Computed values

[DFT-r2SCAN] tetragonal La2Ni4AuSi3 (#115): formation enthalpy = -0.7 eV per atom
[r2SCAN+rVV10] monoclinic CsGaBr3 (#14): electron effective mass along a direction 2° from [100] = 0.89 m₀, electron effective mass me* along the b direction = 2.1 m₀, electron mass 2° off the ab-plane normal = 4.4 m₀
[DFT-r2SCAN] D0a TiCu3: % change in a per 1% change in cell volume = 0.34, percentage b-axis strain at 1% volumetric strain = 0.35, Δc/c0 in percent at a ΔV/V0 of 1% = 0.31
[r2SCAN+rVV10 with HSE06 band edges] NiTe2(0001)/Li2Te(111) (remark: this method failed a lab check: a barrier's change between two metals on one substrate): electron barrier height = 2.34 eV, hole barrier height = 0.58 eV
[DFT-r2SCAN] orthorhombic La2PdSn6 (#38): intraband plasma frequency = 3.38 eV, rms Fermi velocity ⟨v_F²⟩^(1/2) = 6.60 ×10⁵ m/s, ρλ = 30.7 ×10⁻¹⁶ Ω m², minimum plasma energy ħω_p = 1.74 eV, maximum Drude plasma frequency = 4.06 eV, best-axis ρλ = 21.8 ×10⁻¹⁶ Ω m²
[DFT-r2SCAN] tetragonal Zn4BeS5 (#82): bulk elastic modulus = 82 GPa
[DFT (LDA)] monoclinic InAlTe3 (#14), (100) slab, film 12.4 angstroms in thickness: surface electron affinity = 4.7 eV
[GAM] monoclinic Ag5F3Br2 (#12), neutral silver vacancy (VAg) (10-fold site), 30-atom supercell: calculated maximum bandgap in the neighbourhood of the Fermi energy = 0.897 eV, calculated highest occupied to lowest unoccupied eigenvalue gap = 0.000 eV
[SevenNet-0 (machine-learned potential)] tetragonal AgSe (#87): average volume per atom = 27 Å3/atom
[DFT-r2SCAN] hexagonal Mg2IrAl3 (#194): absolute value of the nuclear quadrupole coupling constant of aluminum = 9.23 MHz, Al NQR frequency ν_NQR (highest line) = 2.63 MHz
[DFT (LDA)] MoReS4 (P-6m2): formation enthalpy = -0.8 eV per atom
[DFT-r2SCAN] rhombohedral Hf4C2Bi (#166): shear modulus = 59.2 GPa, elastic modulus (E) = 155 GPa, Poisson ratio = 0.31, D_calc = 12.9 g/cm3, hydrostatic bulk modulus = 137 GPa, elastic anisotropy index Aᵁ = 1.4